PBE gives ordered Al₀.₇₅In₀.₂₅P (Amm2, #38) a longest P bond length in the first coordination shell of 2.537 Å.